## orthorhombic Sb2S3(100)/monoclinic V2Se9(110) stack
r2SCAN+rVV10 results
work of separation: 0.24 J/m²
shortest interatomic distance across the interface: 2.45 Å
interface dipole potential: -0.36 eV